Simulation summary

With r2SCAN with HSE06 band edges, we obtain for a largely disordered Cu3Hf/a-ZrO2 stack, with 4.5 interfacial O atoms per nm² (remark: a learned potential made the glass; doubtful) an EF − Ev at the interface of 4.167 eV.

With DFT (r2SCAN), we obtain for monoclinic NiAuSe4 (space group P2/m, no. 10) a width of the magnon spectrum of 356 meV.

Calculations on tetragonal UPTe (space group I4/mmm, no. 139) with DFT (r2SCAN) yield a wavelength of the reflectance dip of 580 nm and a reflectance at the local minimum of the reflection spectrum of 40 %.

With r2SCAN+U, we obtain for BaZnCrF7 (space group P21/c) an electron effective mass m* of 15.00 m_e.